DFT results

Compound; Symmetry; Theory; Result
Ni2SnSe3; R-3m, #166; r2SCAN+rVV10; "Drude plasma frequency 3.53 eV; rms electron group velocity at E_F 4.68 ×10⁵ m/s; interconnect figure of merit ρλ 19.9 ×10⁻¹⁶ Ω m²; ω_p,min 3.43 eV; maximum plasma energy ħω_p 3.74 eV; ρλ product along the best axis 19.1 ×10⁻¹⁶ Ω m²"
Tl2NiTiO6; P2_1/c, #14; r2SCANh; E_form -1.64 eV atom⁻¹
Sc2Fe; I4/mmm, #139; r2SCAN; ⟨μ_spin(Fe)⟩ within atomic spheres 0.36 μ_B
C6H4BrNO; P2_1/c, #14; r2SCAN+rVV10; "stiffness coefficient c44 2.1 GPa; stiffness coefficient c55 1.7 GPa; stiffness coefficient c66 7.3 GPa; stiffness coefficient c15 1.5 GPa; stiffness coefficient c25 0.0 GPa; stiffness coefficient c35 -0.4 GPa"